Within r²SCAN+rVV10, Sb₁₁S₁₈ in P1 is found to have a states at the Fermi level per eV per atom of its element (Sb 5s) of 0.11, a states at the Fermi level per eV per atom of its element (Sb 5p) of 0.049 and a states at the Fermi level per eV per atom of its element (S 3p) of 0.21.
VPd3 in Pm-3m was studied in r²SCAN, where its states at the Fermi level per eV per atom of its element (V 3d) equals 2.15 and its states at the Fermi level per eV per atom of its element (Pd 4d) equals 0.42.